Al1 As3 Hf1 O12 Tl2 [P2₁3] by r²SCAN -> conventional cell volume 1075 Å³, number of atoms in the cell 76, volume per atom 14.14 Å³
S2 Sn3 Te1 [P3̄m1] by optB86b-vdW -> unit cell volume (12 atoms) 320.3 Å³
Nb1 P1 Si1 [P4/nmm] by r²SCAN -> volume of the unit cell (Z = 2) 91.14 Å³, volume per atom 15.19 Å³
Na4IrO4 [I4/m] by PBE (remark: doubtful: the cell isn't fully relaxed) -> unit-cell volume (18 atoms) 243.8 Å³